{"compound": "rhombohedral ordered GeS0.5Se0.25Te0.25", "space_group": "R3m, No. 160", "method": "SCAN+rVV10", "computed maximum gap around the Fermi energy [eV]": 0.440, "computed occupied-unoccupied gap [eV]": 0.440}